DFT results

According to r²SCANh, Y3ScO6 (R-3) has a conventional cell volume (hexagonal axes) of 842.4 Å³ and a number of formula units Z of 6.